## CaAlO4B in Ccc2, Si-on-Al substitution (Si_Al), defect formation energy minimized over growth conditions
r2SCAN with HSE06 band edges results
charge-state +1 formation energy (E_F at the VB maximum): -3.79 eV
charge-state -1 formation energy (E_F at the VB maximum): 8.07 eV

## MoAlF6 in Fm-3m
PBEsol+DMFT results
long-time d-shell moment in the paramagnet (maximum over sites): 2.880 μ_B
highest instantaneous on-site magnetic moment of the d electrons: 2.961 μ_B

## Th5PSe4 in I4/mmm
r2SCAN+rVV10 results
wavelength at the reflectance minimum: 440 nm
reflectance at the dip: 16 %

## PtCrTi2N in P4/mmm
DFT-r2SCAN results
remark: With all its spins parallel, the crystal lies 67 meV per spin above this order in r2SCAN, which is far less than in the model. So its spins don't follow the model, and none of these values can be relied on
avg. spin mag. moment per Cr (own + induced): 2.71 μ_B

## Zr5O2N5 in C2/m
DFT-r2SCAN results
reflectivity (450 nm): 27 %
reflectivity (550 nm): 23 %
reflectivity (633 nm): 23 %
reflectivity (650 nm): 23 %

## BeBCN3 (011) in C2221
DFT-r2SCAN results
surface energy γ: 2.18 J/m2

## monoclinic HfO2 in P21/c, In on Hf's site next to Sr on Hf's site
PBE0 results
remark: the host may rearrange around In_Hf–Sr_Hf(-1); the host may rearrange around Sr_Hf(0)
binding energy of the complex for In_Hf′ + Sr_Hf× -> (In_Hf-Sr_Hf)′ (positive = bound): 0.65 eV

## Ag3CeBr7 in Cm
DFT-HSE06 results
computed band gap: 1.18 eV

## AlLaGe in I41md, CB electrons
r2SCAN + SOC results
remark: The undoped crystal's own electrons and holes change the coefficient by 10 μV/K or more up to 10²⁰ per cm³ at 300 K, up to 10²¹ at 600 K and up to 10²¹ at 900 K, and the second set's often at heavier doping and lower temperature too. Those values, of which some even have their sign reversed, hang on the overlap, and on giving electrons and holes the same relaxation time. r2SCAN can close a real gap. HSE06 gives these bands no gap
Seebeck coefficient at 900 K and a carrier concentration of 1e+18 cm⁻³: -2 μV/K
Seebeck coefficient at 900 K and a carrier concentration of 1e+19 cm⁻³: -3 μV/K
Seebeck coefficient at 900 K and a carrier concentration of 1e+20 cm⁻³: -13 μV/K
Seebeck coefficient at 900 K and a carrier concentration of 1e+21 cm⁻³: -74 μV/K

## ordered Hf0.5Zr0.5Ni2In in P-6m2
DFT-r2SCAN results
ε_2 at 0.5 eV excluding the intraband (Drude) term: 29
ε_2 at 0.75 eV excluding the intraband (Drude) term: 34
ε_2 at 1 eV excluding the intraband (Drude) term: 28
ε_2 at 1.25 eV excluding the intraband (Drude) term: 19
ε_2 at 1.5 eV excluding the intraband (Drude) term: 14
ε_2 at 2 eV excluding the intraband (Drude) term: 11

## B-V2O5, (010) biaxial strain, ε_∥ = +4.5%, ε_⊥ = 0
DFT-r2SCAN results
lowest Γ-point phonon frequency excluding acoustic modes (imaginary reported as negative): -58.48 1/cm
orientationally averaged electronic relative permittivity ε_r,∞: 7.223
static refractive index n(0) averaged over directions: 2.688
expt.: unstrained V2O5 (Pmmn): electronic permittivity 4, refractive index 2.42

## hexagonal Ni2In in P63/mmc
PBEsol+DMFT results
long-time d-shell moment in the paramagnet (maximum over sites): 0.137 μ_B
highest instantaneous on-site magnetic moment of the d electrons: 1.001 μ_B
mass enhancement m*/m: 1.505